Simulation summary

When In₂SbN (P-4m2) is calculated with PBE (remark: doubtful: it includes the strain energy of another functional's geometry), the energy of mixing from InSb and InN in the F-43m structure is 311.8 meV/atom.